crystal & symmetry & functional & result \\
\hline
TiIn2AlO6 & R3 & PBEsol & conventional cell volume (hexagonal axes, 30 atoms) 324.7 Å³ \\
La4Ni3Al16 & P4/mmm & r²SCAN & conventional cell volume 437.0 Å³; number of atoms in the cell 23; volume per atom 19.00 Å³ \\
Ba3Y4O9 & R3 & MACE-MPA-0 (machine-learned potential) & conventional cell volume (hexagonal axes, Z = 3) 845.4 Å³; volume per atom 17.61 Å³ \\
rocksalt PbS & - & PBEsol & conventional cell volume (Z = 4) 205.7 Å³; volume per atom 25.71 Å³ \\